Simulation summary

1. ZnAlBS4 (space group I-4): HSE06 total spin moment 0.00 μB per formula unit
2. ScOBr (space group Pmmn): r2SCAN+rVV10 total spin moment 0.00 μB per formula unit
3. BaSr₂Fe₂PbO₉ (space group P-3m1): HSE06 (remark: another spin order may be lower) total spin moment 8.00 μB per formula unit
4. CsKPt2Te4 (space group Cm): r2SCAN+rVV10 total spin moment 0.00 μB per formula unit
5. tetragonal YC2 (space group I4/mmm): r2SCAN+rVV10 total spin moment 0.00 μB per formula unit
6. LiRhZnGe (space group F-43m): r2SCAN+rVV10 total spin moment 0.00 μB per formula unit
7. CaZnAl (space group Imma): r2SCAN total spin moment 0.00 μB per formula unit
8. EuH₄B₂O₂ (space group P1): r2SCAN total spin moment 7.00 μB per formula unit
9. n = 2 Ruddlesden–Popper Sr₃Ti₂O₇: HSE06 total spin moment 0.00 μB per formula unit
10. Ni₁₆MoSi₇O₃₂ (space group P-43m): r2SCAN+U total spin moment 0.00 μB per formula unit
11. Hf2MnNi9 (space group P4/mmm): r2SCAN total spin moment 5.61 μB per formula unit
12. BiFeO₂S (space group Pmm2): rev-vdW-DF2 (remark: another spin order may be lower) total spin moment 3.41 μB per formula unit